When ordered Sn0.5Ge0.5 [P-6m2, #187] (-1.5% uniaxial strain along [0001]) is calculated with optB86b-vdW, the theoretical band gap is 0.00 eV.
We ran HSE on PbTcO4Br [C2/m, #12] and found that its theoretical band gap is 2.67 eV.
We ran GGA-PBEsol on Ca2In4Si3Ge [Cm] and found that its theoretical band gap is 0.00 eV.
When NbPd2 [Immm, #71] (+1% uniaxial strain along [100]) is calculated with HSE, the theoretical band gap is 0.00 eV.
When HfNiGe [Pnma, #62] is calculated with r²SCAN, the theoretical band gap is 0.00 eV.
When Ni2V4O9 [P-1, #2] is calculated with HSE, the theoretical band gap is 1.65 eV.
When TlRa2Cu2CmO7 [Pmm2, #25] is calculated with r²SCAN+U, the theoretical band gap is 0.24 eV.
When Cd2Al2Te5 [C2] is calculated with HSE, the theoretical band gap is 2.31 eV.
We ran HSE on CoPd2Ag [P4/mmm, #123] and found that its theoretical band gap is 0.00 eV.
When LaCu3O6 [P21/c, #14] is calculated with r²SCAN, the theoretical band gap is 0.90 eV.
When Ca2ZrTaO6 [Fm-3m] is calculated with HSE, the theoretical band gap is 0.00 eV.
We ran HSE on Mn3BrCl7 [P3m1, #156] and found that its theoretical band gap is 0.00 eV.
When ordered Hf0.5Zr0.5O2 [Pm, #6] (3 + 3 superlattice) is calculated with RS-DDH+SOC, the theoretical band gap is 5.65 eV.
We ran HSE on SrLu2O4 [Pnma, #62] and found that its theoretical band gap is 5.30 eV.
We ran HSE on K2Cu3RuF12 [C2] and found that its theoretical band gap is 2.55 eV.
When Cs2CO3 [P21/c] is calculated with HSE, the theoretical band gap is 4.74 eV.
When BaSr2AlO4F [I4/mcm] is calculated with HSE, the theoretical band gap is 6.12 eV.
We ran HSE on Ba2Mg2MnF10 [C2/m, #12] and found that its theoretical band gap is 5.77 eV.
We ran r²SCAN+rVV10 on K3CeP2S8 [P21/c, #14] and found that its theoretical band gap is 0.93 eV.
When La3Fe [Cmcm, #63] is calculated with r²SCAN, the theoretical band gap is 0.00 eV.
We ran HSE on K3SiS3 [C2/m, #12] and found that its theoretical band gap is 4.01 eV.
When As2SO6 [P21212] is calculated with evGW0, the theoretical band gap is 7.32 eV.
We ran HSE on K3NbO3S [P21/m, #11] and found that its theoretical band gap is 4.62 eV.
When ordered Sn0.375Si0.125Ge0.5 [Cm, #8] (+3% uniaxial strain along [001], other dimensions held) is calculated with HSE, the theoretical band gap is 0.00 eV.
We ran HSE on Fe4O3F5 [Imm2, #44] and found that its theoretical band gap is 1.56 eV.
We ran GGA-PBEsol on ZrNiGe4 [P4/mmm, #123] (+1% biaxial strain in the (001) plane) and found that its theoretical band gap is 0.00 eV.
Experimentally, unstrained ZrS2 (P-3m1) has a band gap of 1.82 eV. When ZrS2 [R-3m, #166] (+2% biaxial strain in the (0001) plane, other dimensions held) is calculated with HSE06+D3(BJ), the theoretical band gap is 1.75 eV.
We ran HISS on ZrTe2 [P21/m, #11] and found that its theoretical band gap is 0.70 eV.
When Er6Mn23 [Fm-3m, #225] is calculated with r²SCAN (remark: 4f levels left out), the theoretical band gap is 0.00 eV.
We ran HSE on FeNi4 [Immm, #71] and found that its theoretical band gap is 0.00 eV.
When Ag2CaPbBr6 [R3, #146] is calculated with GGA-PBEsol, the theoretical band gap is 2.19 eV.
We ran WC on La2SSeH2 [P-3m1, #164] (on the lattice of Y2SSeH2) and found that its theoretical band gap is 1.91 eV.